Computed values

compound	symmetry	theory	result
AgBiSrTe3	P2_1/m	r2SCAN+rVV10	Bader partial charge averaged over Ag sites 0.04 e; Bader partial charge averaged over Sr sites 1.48 e; Bader partial charge averaged over Bi sites 0.90 e; Bader partial charge averaged over Te sites -0.81 e
Au2PdZn	P4/mmm	r2SCAN meta-GGA	Bader partial charge averaged over Pd sites -0.10 e; Bader partial charge averaged over Au sites -0.28 e; Bader partial charge averaged over Zn sites 0.67 e
C4H4O2N2	P2_1/c	r2SCAN+rVV10	Bader partial charge averaged over C sites 0.44 e; Bader partial charge averaged over H sites 0.21 e; Bader partial charge averaged over O sites -0.61 e; Bader partial charge averaged over N sites -0.69 e
C18H30Cl2O2P2PtS2	P-1	r2SCAN+rVV10	Bader partial charge averaged over Cl sites -0.52 e
Ni4Pt4V3	Immm	r2SCAN meta-GGA	Bader partial charge averaged over V sites 1.22 e; Bader partial charge averaged over Ni sites 0.01 e; Bader partial charge averaged over Pt sites -0.92 e
Ag4Ba3Sn8	C2/m	r2SCAN meta-GGA	Bader partial charge averaged over Ba sites 1.29 e; Bader partial charge averaged over Ag sites -0.43 e; Bader partial charge averaged over Sn sites -0.27 e
Cs3I5Na2	Immm	r2SCAN+rVV10	Bader partial charge averaged over Cs sites 0.81 e; Bader partial charge averaged over Na sites 0.86 e; Bader partial charge averaged over I sites -0.83 e
B6CrHf2	P6/mmm	r2SCAN meta-GGA	Bader partial charge averaged over Hf sites 1.70 e; Bader partial charge averaged over Cr sites 1.08 e; Bader partial charge averaged over B sites -0.75 e
Ca3Ni6Sn5	Immm	r2SCAN meta-GGA	Bader partial charge averaged over Ca sites 1.36 e; Bader partial charge averaged over Ni sites -0.47 e; Bader partial charge averaged over Sn sites -0.25 e
F11NaVZr2	C2/m	r2SCAN+U	Bader partial charge averaged over Na sites 0.92 e; Bader partial charge averaged over Zr sites 2.90 e; Bader partial charge averaged over V sites 1.68 e; Bader partial charge averaged over F sites -0.76 e
Ir2PdSc4Zn	R-3m	r2SCAN meta-GGA	Bader partial charge averaged over Sc sites 1.59 e; Bader partial charge averaged over Ir sites -2.24 e; Bader partial charge averaged over Pd sites -1.27 e; Bader partial charge averaged over Zn sites -0.62 e
AgNPdSr2	P4/mmm	r2SCAN meta-GGA	Bader partial charge averaged over Sr sites 1.38 e; Bader partial charge averaged over Pd sites -0.30 e; Bader partial charge averaged over Ag sites -1.04 e; Bader partial charge averaged over N sites -1.41 e
Ag4Al2LaZn	R-3m	r2SCAN meta-GGA	Bader partial charge averaged over La sites 1.54 e; Bader partial charge averaged over Ag sites -0.93 e; Bader partial charge averaged over Zn sites 0.31 e; Bader partial charge averaged over Al sites 0.94 e
CaFeO3	P2_1/c	r2SCAN+U	Bader partial charge averaged over Ca sites 1.61 e; Bader partial charge averaged over Fe sites 1.97 e; Bader partial charge averaged over O sites -1.19 e
Sr3Ag2Sb4	C2/m	r2SCAN+rVV10	Bader partial charge averaged over Sr sites 1.40 e; Bader partial charge averaged over Ag sites -0.26 e; Bader partial charge averaged over Sb sites -0.92 e
Sc6SiP2Se3	C2/m	r2SCAN meta-GGA	Bader partial charge averaged over Sc sites 1.65 e; Bader partial charge averaged over Si sites -1.91 e; Bader partial charge averaged over P sites -1.88 e; Bader partial charge averaged over Se sites -1.41 e